DFT results

When C26H10N4S4 in No. 2 is calculated with rev-vdW-DF2 (remark: doubtful), the hole conductivity effective mass (directional harmonic mean) is 3.186 m_0.
When Li2InAlSe2S2 in No. 5 is calculated with GGA-PBEsol, the hole conductivity effective mass (directional harmonic mean) is 0.604 m_0, the VRH shear modulus G is 17.00 GPa, the isotropic Young's modulus in the Voigt–Reuss–Hill (VRH) scheme is 44.60 GPa, the maximum phonon frequency at Γ (simulation cell) is 424.0 cm⁻¹, the ΔE_mix vs. I-4 Li2InAlSe4 and I-4 Li2InAlS4 is 3.311 meV/atom and the Poisson's ratio (Hill) is 0.312.
When WSBr4 in P-1 (on the lattice of WSCl4) is calculated with LDA, the hole conductivity effective mass (directional harmonic mean) is 0.920 m_0.
We ran GGA-PBEsol on ordered Mg0.5Hg0.5S in No. 160 and found that its hole conductivity effective mass (directional harmonic mean) is 0.265 m_0, its VRH shear modulus G is 16.50 GPa, its isotropic Young's modulus in the Voigt–Reuss–Hill (VRH) scheme is 45.26 GPa, its stiffness matrix element C11 is 88.81 GPa and its stiffness matrix element C12 is 49.72 GPa.
When RbFeO6I in No. 149 is calculated with BLYP (remark: doubtful: the gap is so narrow that the bands may be inverted), the hole conductivity effective mass (directional harmonic mean) is 2.141 m_0.
We ran rev-vdW-DF2 on W3Se2S3Te in No. 8 and found that its hole conductivity effective mass (directional harmonic mean) is 0.892 m_0 and its ΔE_mix vs. Cm W3Se5Te and Cm W3S5Te is -3.327 meV/atom.
We ran r²SCAN+D3(BJ) on HgBr in No. 139 and found that its hole conductivity effective mass (directional harmonic mean) is 0.763 m_0.
We ran r²SCAN on Ca3SeO6 in No. 148 and found that its hole conductivity effective mass (directional harmonic mean) is 2.324 m_0.
We ran LDA on AsVO4 in No. 141 and found that its hole conductivity effective mass (directional harmonic mean) is 0.558 m_0.
When H4NiNBr3 in No. 173 is calculated with GGA-PBEsol (remark: doubtful), the hole conductivity effective mass (directional harmonic mean) is 1.589 m_0.
We ran r²SCAN+D3(BJ) on Ga2Si4O11 in P-1 (remark: doubtful) and found that its hole conductivity effective mass (directional harmonic mean) is 5.981 m_0.
We ran vdW-DF-C09 on GeBi2Te4 in No. 166 (ε_biax = +1% in the (10-10) plane) and found that its hole conductivity effective mass (directional harmonic mean) is 0.069 m_0, its E_strained − E_unstrained is 1.407 meV/atom and its mean in-plane normal stress in the tension-positive convention is 0.684 GPa.